DFT results

formula, space group, theory, result
sodium iron gold oxide Na4FeAu3O8, C2/m, r2SCAN+U, volume of the unit cell 416.0 Å³; number of formula units Z 2
hexagonal ZnTe, P63mc, PBE+D3(BJ), volume of the conventional unit cell 112.7 Å³; number of atoms in the cell 4